Calculated properties

1. rhombohedral KLi$_2$NpBr$_6$ (space group R3): r²SCAN+U unit cell volume (hexagonal axes) 915.3 Å³, number of formula units Z 3